Simulation summary

| Formula | Symmetry | Theory | Result |
|---|---|---|---|
| Li4MgGeO4 | C2/m | DFT (PBEsol) | unit cell volume 185.9 Å³; number of atoms in the cell 20 |
| Sr$_{6}$SSe$_{3}$Te$_{2}$ | C2/m | hybrid DFT (HSE06) | unit cell volume (24 atoms) 780.6 Å³ |
| Mg$_{3}$HgZn$_{2}$Te$_{6}$ | P3m1 | DFT-LDA | unit cell volume (Z = 1) 369.7 Å³ |
| HfZrSnSe$_{6}$ | R3 | HSE06+D3 | unit cell volume (hexagonal axes, 27 atoms) 714.0 Å³ |